1. BaCo2ThO6 (P21/m): r2SCAN+U highest magnetic moment on any atom 2.85 μ_B, saturation magnetic polarisation Js 0.00 T, min(E_non-FM) − EFM -23 meV per magnetic atom